Calculated properties

KHf2N3 [P-3m1] / PET-OMAD-S (machine-learned potential) / unit-cell volume (6 atoms): 81.31 Å³